Calculated properties

ZrCoAl intermetallic [P-62m]
functional: r2SCAN
ωp: 2.46 eV
root-mean-square Fermi velocity: 2.49 ×10⁵ m/s
ρ·λ: 22.1 ×10⁻¹⁶ Ω m²
minimum unscreened plasma frequency: 2.06 eV
largest intraband plasma frequency: 3.10 eV
best-axis ρλ: 15.1 ×10⁻¹⁶ Ω m²

platinum copper silicide (PtCuSi) [Pnma]
functional: r2SCAN
ωp: 4.81 eV
root-mean-square Fermi velocity: 6.75 ×10⁵ m/s
ρ·λ: 15.3 ×10⁻¹⁶ Ω m²
minimum unscreened plasma frequency: 3.86 eV
largest intraband plasma frequency: 6.15 eV
best-axis ρλ: 9.96 ×10⁻¹⁶ Ω m²

Ta3V2W intermetallic [Cmmm]
functional: r2SCAN
ωp: 2.95 eV
root-mean-square Fermi velocity: 2.56 ×10⁵ m/s
ρ·λ: 16.8 ×10⁻¹⁶ Ω m²
minimum unscreened plasma frequency: 2.57 eV
largest intraband plasma frequency: 3.18 eV
best-axis ρλ: 14.8 ×10⁻¹⁶ Ω m²

yttrium germanide (YGe2) [Cmmm]
functional: r2SCAN
ωp: 3.62 eV
root-mean-square Fermi velocity: 6.16 ×10⁵ m/s
ρ·λ: 25.4 ×10⁻¹⁶ Ω m²
minimum unscreened plasma frequency: 2.84 eV
largest intraband plasma frequency: 4.15 eV
best-axis ρλ: 20.3 ×10⁻¹⁶ Ω m²

Nb3CSb [Cmcm]
functional: r2SCAN
ωp: 3.58 eV
root-mean-square Fermi velocity: 4.06 ×10⁵ m/s
ρ·λ: 16.4 ×10⁻¹⁶ Ω m²
minimum unscreened plasma frequency: 3.03 eV
largest intraband plasma frequency: 3.99 eV
best-axis ρλ: 13.5 ×10⁻¹⁶ Ω m²

WNi2Ir intermetallic [Pmmn]
functional: r2SCAN
ωp: 3.77 eV
root-mean-square Fermi velocity: 3.08 ×10⁵ m/s
ρ·λ: 12.0 ×10⁻¹⁶ Ω m²
minimum unscreened plasma frequency: 2.85 eV
largest intraband plasma frequency: 4.56 eV
best-axis ρλ: 9.09 ×10⁻¹⁶ Ω m²

W3Mo13 [Amm2]
functional: r2SCAN
ωp: 7.19 eV
root-mean-square Fermi velocity: 7.85 ×10⁵ m/s
ρ·λ: 8.34 ×10⁻¹⁶ Ω m²
minimum unscreened plasma frequency: 7.18 eV
largest intraband plasma frequency: 7.20 eV
best-axis ρλ: 8.28 ×10⁻¹⁶ Ω m²

Y2ScAs3 [P-3m1]
functional: r2SCAN
ωp: 2.06 eV
root-mean-square Fermi velocity: 6.52 ×10⁵ m/s
ρ·λ: 76.4 ×10⁻¹⁶ Ω m²
minimum unscreened plasma frequency: 2.06 eV
largest intraband plasma frequency: 2.07 eV
best-axis ρλ: 76.3 ×10⁻¹⁶ Ω m²

Sc5IrCu4 intermetallic [P4/mmm]
functional: r2SCAN
ωp: 4.64 eV
root-mean-square Fermi velocity: 4.87 ×10⁵ m/s
ρ·λ: 11.6 ×10⁻¹⁶ Ω m²
minimum unscreened plasma frequency: 4.21 eV
largest intraband plasma frequency: 4.84 eV
best-axis ρλ: 10.6 ×10⁻¹⁶ Ω m²

Sc4SnBiO [Cmcm]
functional: r2SCAN
ωp: 2.40 eV
root-mean-square Fermi velocity: 2.89 ×10⁵ m/s
ρ·λ: 25.9 ×10⁻¹⁶ Ω m²
minimum unscreened plasma frequency: 1.89 eV
largest intraband plasma frequency: 2.67 eV
best-axis ρλ: 20.7 ×10⁻¹⁶ Ω m²

zinc chromium nitride (ZnCrN2) [Pna21]
functional: r2SCAN
ωp: 0.75 eV
root-mean-square Fermi velocity: 1.74 ×10⁵ m/s
ρ·λ: 186 ×10⁻¹⁶ Ω m²
minimum unscreened plasma frequency: 0.51 eV
largest intraband plasma frequency: 0.93 eV
best-axis ρλ: 142 ×10⁻¹⁶ Ω m²

strontium rhodium arsenide (Sr3Rh4As4) [Pmmm]
functional: r2SCAN
ωp: 3.17 eV
root-mean-square Fermi velocity: 4.18 ×10⁵ m/s
ρ·λ: 22.0 ×10⁻¹⁶ Ω m²
minimum unscreened plasma frequency: 2.33 eV
largest intraband plasma frequency: 4.21 eV
best-axis ρλ: 13.2 ×10⁻¹⁶ Ω m²

Co3Pt intermetallic [Pmm2]
functional: r2SCAN
ωp: 5.77 eV
root-mean-square Fermi velocity: 4.81 ×10⁵ m/s
ρ·λ: 9.18 ×10⁻¹⁶ Ω m²
minimum unscreened plasma frequency: 5.36 eV
largest intraband plasma frequency: 6.23 eV
best-axis ρλ: 7.39 ×10⁻¹⁶ Ω m²

SrPtCd intermetallic [Pnma]
functional: r2SCAN
ωp: 3.98 eV
root-mean-square Fermi velocity: 6.55 ×10⁵ m/s
ρ·λ: 21.3 ×10⁻¹⁶ Ω m²
minimum unscreened plasma frequency: 3.77 eV
largest intraband plasma frequency: 4.29 eV
best-axis ρλ: 18.8 ×10⁻¹⁶ Ω m²

Ag6Zn3Al2 intermetallic [R-3m]
functional: r2SCAN
ωp: 6.96 eV
root-mean-square Fermi velocity: 10.0 ×10⁵ m/s
ρ·λ: 11.1 ×10⁻¹⁶ Ω m²
minimum unscreened plasma frequency: 6.83 eV
largest intraband plasma frequency: 7.21 eV
best-axis ρλ: 10.5 ×10⁻¹⁶ Ω m²

barium gallium antimonide (Ba4GaSb) [Pnma]
functional: r2SCAN
ωp: 0.38 eV
root-mean-square Fermi velocity: 1.87 ×10⁵ m/s
ρ·λ: 706 ×10⁻¹⁶ Ω m²
minimum unscreened plasma frequency: 0.26 eV
largest intraband plasma frequency: 0.53 eV
best-axis ρλ: 360 ×10⁻¹⁶ Ω m²

Sc2CoSn6 intermetallic [Cmmm]
functional: r2SCAN
ωp: 4.09 eV
root-mean-square Fermi velocity: 5.81 ×10⁵ m/s
ρ·λ: 17.9 ×10⁻¹⁶ Ω m²
minimum unscreened plasma frequency: 3.02 eV
largest intraband plasma frequency: 4.97 eV
best-axis ρλ: 12.5 ×10⁻¹⁶ Ω m²

Zr3VTe8 [C2/m]
functional: r2SCAN+rVV10
ωp: 1.89 eV
root-mean-square Fermi velocity: 2.89 ×10⁵ m/s
ρ·λ: 56.3 ×10⁻¹⁶ Ω m²
minimum unscreened plasma frequency: 1.05 eV
largest intraband plasma frequency: 2.28 eV
best-axis ρλ: 38.8 ×10⁻¹⁶ Ω m²

americium titanium oxide (Am2Ti3O8) [C2/m]
functional: r2SCAN+U
ωp: 0.27 eV
root-mean-square Fermi velocity: 0.64 ×10⁵ m/s
ρ·λ: 507 ×10⁻¹⁶ Ω m²
minimum unscreened plasma frequency: 0.22 eV
largest intraband plasma frequency: 0.33 eV
best-axis ρλ: 321 ×10⁻¹⁶ Ω m²

Sr2PdAu intermetallic [P21/m]
functional: r2SCAN
ωp: 3.81 eV
root-mean-square Fermi velocity: 6.23 ×10⁵ m/s
ρ·λ: 23.0 ×10⁻¹⁶ Ω m²
minimum unscreened plasma frequency: 2.96 eV
largest intraband plasma frequency: 4.55 eV
best-axis ρλ: 17.1 ×10⁻¹⁶ Ω m²

lanthanum platinum telluride (La2PtTe) [R3m]
functional: r2SCAN+rVV10
ωp: 1.53 eV
root-mean-square Fermi velocity: 3.30 ×10⁵ m/s
ρ·λ: 73.1 ×10⁻¹⁶ Ω m²
minimum unscreened plasma frequency: 0.94 eV
largest intraband plasma frequency: 1.75 eV
best-axis ρλ: 56.9 ×10⁻¹⁶ Ω m²

BaSc2Bi2 intermetallic [I4/mmm]
functional: r2SCAN+rVV10
ωp: 2.35 eV
root-mean-square Fermi velocity: 3.74 ×10⁵ m/s
ρ·λ: 35.2 ×10⁻¹⁶ Ω m²
minimum unscreened plasma frequency: 2.19 eV
largest intraband plasma frequency: 2.63 eV
best-axis ρλ: 34.2 ×10⁻¹⁶ Ω m²

LiPd6Pt [Fm-3m]
functional: r2SCAN
ωp: 5.60 eV
root-mean-square Fermi velocity: 3.58 ×10⁵ m/s
ρ·λ: 6.60 ×10⁻¹⁶ Ω m²
degree of transport spin polarisation: -10 %

strontium silver silicide (Sr2AgSi) [P21/m]
functional: r2SCAN
ωp: 2.35 eV
root-mean-square Fermi velocity: 3.17 ×10⁵ m/s
ρ·λ: 30.1 ×10⁻¹⁶ Ω m²
minimum unscreened plasma frequency: 1.60 eV
largest intraband plasma frequency: 2.98 eV
best-axis ρλ: 19.8 ×10⁻¹⁶ Ω m²

zirconium rhodium nitride (Zr6Rh2N) [C2/m]
functional: r2SCAN
ωp: 2.92 eV
root-mean-square Fermi velocity: 2.68 ×10⁵ m/s
ρ·λ: 16.7 ×10⁻¹⁶ Ω m²
minimum unscreened plasma frequency: 2.62 eV
largest intraband plasma frequency: 3.38 eV
best-axis ρλ: 13.4 ×10⁻¹⁶ Ω m²

La2ScAl intermetallic [P21/m]
functional: r2SCAN
ωp: 2.12 eV
root-mean-square Fermi velocity: 2.05 ×10⁵ m/s
ρ·λ: 24.7 ×10⁻¹⁶ Ω m²
minimum unscreened plasma frequency: 1.78 eV
largest intraband plasma frequency: 2.27 eV
best-axis ρλ: 21.9 ×10⁻¹⁶ Ω m²

ordered CuTe0.75S0.25 [Pmn21]
functional: r2SCAN
ωp: 3.53 eV
root-mean-square Fermi velocity: 3.84 ×10⁵ m/s
ρ·λ: 16.7 ×10⁻¹⁶ Ω m²
minimum unscreened plasma frequency: 3.38 eV
largest intraband plasma frequency: 3.77 eV
best-axis ρλ: 14.2 ×10⁻¹⁶ Ω m²

Y2PdZn3 intermetallic [Pmm2]
functional: r2SCAN
ωp: 4.59 eV
root-mean-square Fermi velocity: 5.26 ×10⁵ m/s
ρ·λ: 13.0 ×10⁻¹⁶ Ω m²
minimum unscreened plasma frequency: 4.21 eV
largest intraband plasma frequency: 5.07 eV
best-axis ρλ: 10.4 ×10⁻¹⁶ Ω m²

Co4NiGa5 [P4/mmm]
functional: r2SCAN
ωp: 4.06 eV
root-mean-square Fermi velocity: 4.57 ×10⁵ m/s
ρ·λ: 15.0 ×10⁻¹⁶ Ω m²
minimum unscreened plasma frequency: 4.04 eV
largest intraband plasma frequency: 4.09 eV
best-axis ρλ: 14.9 ×10⁻¹⁶ Ω m²

La2Au4InSn3 [P-4m2]
functional: r2SCAN
ωp: 4.51 eV
root-mean-square Fermi velocity: 7.23 ×10⁵ m/s
ρ·λ: 18.3 ×10⁻¹⁶ Ω m²
minimum unscreened plasma frequency: 3.60 eV
largest intraband plasma frequency: 4.91 eV
best-axis ρλ: 15.3 ×10⁻¹⁶ Ω m²

chromium titanium telluride (CrTi4Te8) [C2/m]
functional: r2SCAN+rVV10
ωp: 1.20 eV
root-mean-square Fermi velocity: 1.82 ×10⁵ m/s
ρ·λ: 68.9 ×10⁻¹⁶ Ω m²
minimum unscreened plasma frequency: 0.85 eV
largest intraband plasma frequency: 1.42 eV
best-axis ρλ: 50.5 ×10⁻¹⁶ Ω m²

Sc2HfRh3 intermetallic [Cmmm]
functional: r2SCAN
ωp: 5.25 eV
root-mean-square Fermi velocity: 5.08 ×10⁵ m/s
ρ·λ: 10.0 ×10⁻¹⁶ Ω m²
minimum unscreened plasma frequency: 4.83 eV
largest intraband plasma frequency: 5.58 eV
best-axis ρλ: 9.20 ×10⁻¹⁶ Ω m²